When PdPt4Rh (space group Fddd, no. 70) is calculated with r2SCAN meta-GGA, the average Bader charge of Rh is 0.27 e, the average Bader charge of Pd is 0.14 e and the average Bader charge of Pt is -0.10 e.